First-principles data

Al2FeSe3S (P1), T = 600 K by r²SCAN -> cubic-to-harmonic force ratio in percent at classical thermal displacements 26, Γ_4ph as a percentage of Γ_total for heat-carrying phonons 17, tunnelling contribution as a percentage of thermal conductivity 3
La2SiO4Te (Pbcm), T = 300 K by r²SCAN -> cubic-to-harmonic force ratio in percent at classical thermal displacements 15, Γ_4ph as a percentage of Γ_total for heat-carrying phonons 8, tunnelling contribution as a percentage of thermal conductivity 10
MgZnSnSe4 (I-4), at 600 K by r²SCAN+rVV10 -> cubic-to-harmonic force ratio in percent at classical thermal displacements 28, Γ_4ph as a percentage of Γ_total for heat-carrying phonons 15, tunnelling contribution as a percentage of thermal conductivity 4
Cs2MnF5 (P4/mmm), at 300 K by r²SCAN+U -> cubic-to-harmonic force ratio in percent at classical thermal displacements 22, Γ_4ph as a percentage of Γ_total for heat-carrying phonons 18, tunnelling contribution as a percentage of thermal conductivity 12